Computed values

formula  symmetry  method  result
Th2As3S  P4mm  DFT-r2SCAN  unit-cell volume 140.7 Å³; number of atoms in the cell 6
tetragonal Sc4GaGe3O4  P-42m  DFT-r2SCAN  volume of the unit cell (Z = 1) 188.2 Å³
orthorhombic NbRhCoAg  Pmmm  MACE-MPA-0 (machine-learned potential)  conventional cell volume 59.17 Å³; number of atoms in the cell 4; volume per atom 14.79 Å³
monoclinic BaAgI2Br  C2  DFT-HSE06  conventional cell volume 800.0 Å³; number of formula units Z 4
orthorhombic Ra2MnO4  Fmm2  DFT-HSE06  conventional cell volume 448.3 Å³; number of formula units Z 4; volume per atom 16.01 Å³
rhombohedral CoNi2Cu5  R3m  DFT-r2SCAN  unit cell volume (hexagonal axes, Z = 3) 266.4 Å³; volume per atom 11.10 Å³
tetragonal Mn2Pb  I4/mmm  DFT-r2SCAN  unit cell volume 121.3 Å³; number of formula units Z 2
monoclinic AgAuInAlTe4  C2  r²SCAN+D3(BJ)  unit-cell volume (16 atoms) 502.8 Å³; volume per atom 31.43 Å³
PbGaO2  R-3m  DFT-r2SCAN  volume of the unit cell (hexagonal axes) 169.3 Å³; number of atoms in the cell 12
rhombohedral SnHgS2  R3m  DFT-PBEsol  unit-cell volume (hexagonal axes) 305.4 Å³; number of atoms in the cell 12
BiAg2GaS4  I-4  DFT-PBEsol  cell volume V 382.7 Å³; number of atoms in the cell 16
tetragonal KZnBi  P4/nmm  PET-MAD-S 1.6 (machine-learned potential)  unit-cell volume 183.9 Å³; number of formula units Z 2